[r2SCAN] Ca₂Ir₄GeAs₃ (P4̄m2): unit cell volume (Z = 1) = 178.8 Å³
[r2SCAN] Pb6STe2Se3 (C2/m): unit cell volume = 736.3 Å³, number of atoms in the cell = 24
[r2SCAN] Mg₂TaN₃ (Cmc2₁): unit cell volume = 315.6 Å³, number of formula units Z = 4, volume per atom = 13.15 Å³
[r2SCAN] Cu₂₂Si₇ (Fm3̄m): unit cell volume = 1441 Å³, number of formula units Z = 4, volume per atom = 12.42 Å³
[r2SCAN] Ba₃CaRu₂O₉ (P6₃/mmc): unit cell volume = 440.7 Å³, number of atoms in the cell = 30
[r2SCAN] Na₅BiO₅ (C2/m): unit cell volume = 301.0 Å³, number of atoms in the cell = 22
[r2SCAN+rVV10] Cd₄Zn₄SeS₇ (P1): unit cell volume = 357.9 Å³, number of formula units Z = 1
[BEEF-vdW] La₂CoSi (R3m): unit cell volume (hexagonal axes) = 332.6 Å³, number of atoms in the cell = 12
[r2SCAN] Hf₂Zr₂Hg₂C₃ (R3̄m): unit cell volume (hexagonal axes, 27 atoms) = 431.7 Å³
[optB88-vdW] AuAlTe₂ (P3̄m1): unit cell volume (Z = 1) = 102.8 Å³
[r2SCAN+U] LiMnVO4 (I-4): unit cell volume (14 atoms) = 190.0 Å³, volume per atom = 13.57 Å³
[r2SCAN] Hf4TaSb4 (I4/m): unit cell volume = 437.8 Å³, number of atoms in the cell = 18, volume per atom = 24.32 Å³
[rVV10] C₆H₁₁NO₂ (Pna2₁): unit cell volume = 619.5 Å³, number of atoms in the cell = 80
[MACE-MPA-0 (machine-learned potential)] KBi₂TaO₆ (P4mm): unit cell volume = 156.0 Å³, number of atoms in the cell = 10
[PBE] InGa₃N₄ (Cm): unit cell volume = 204.8 Å³, number of atoms in the cell = 16
[r2SCAN+D3(BJ)] rocksalt ZnO: unit cell volume (8 atoms) = 76.84 Å³, volume per atom = 9.605 Å³
[r2SCAN+U+rVV10] Cs₃CoBr₅ (Pnma): unit cell volume = 1374 Å³, number of formula units Z = 4, volume per atom = 38.16 Å³
[LAK] Mg₄Te₃S (Cm): unit cell volume = 500.4 Å³, number of formula units Z = 2
[PBEsol] SrCuO₂ (Cmmm): unit cell volume (Z = 2) = 103.4 Å³
[PET-OMat-S (machine-learned potential)] CsKTaCl₆ (I4̄m2): unit cell volume = 563.5 Å³, number of atoms in the cell = 18
[r2SCAN+U] natrochalcite-type NaNi₂Mo₂O₁₀H₃: unit cell volume (Z = 2) = 396.0 Å³
[LDA] ZnSiN₂ (P3m1): unit cell volume (4 atoms) = 40.86 Å³
[PET-MAD-S 1.6 (machine-learned potential)] Ag5In3Sb4 (Pmm2): unit cell volume = 283.1 Å³, number of atoms in the cell = 12
[PET-OMat-S (machine-learned potential)] Zr₆SnBi₂ (P6̄2m): unit cell volume (9 atoms) = 214.6 Å³, volume per atom = 23.85 Å³
[PBEsol] Zr₃Cu₂In (P4/mmm): unit cell volume (6 atoms) = 109.4 Å³
[PBEsol] Pt₈Zn₄SiGe₃ (Cm): unit cell volume = 510.6 Å³, number of formula units Z = 2, volume per atom = 15.96 Å³
[LDA] MgCd₄SeTe₄ (Imm2): unit cell volume = 638.0 Å³, number of formula units Z = 2
[r2SCAN+rVV10] TeSe₂O₆ (P2₁/c): unit cell volume = 284.6 Å³, number of atoms in the cell = 18
[PBEsol] MgVF₆ (C2/m): unit cell volume = 644.8 Å³, number of atoms in the cell = 48, volume per atom = 13.43 Å³
[r2SCAN+rVV10] Cs₂ZrAs₂ (Ibam): unit cell volume = 791.2 Å³, number of atoms in the cell = 20
[MEAM (force field)] V2Pd5 (C2/c): unit cell volume = 406.6 Å³, number of atoms in the cell = 28
[r2SCAN+U] Pb₂FeNbO₆ (R3): unit cell volume (hexagonal axes, 30 atoms) = 391.2 Å³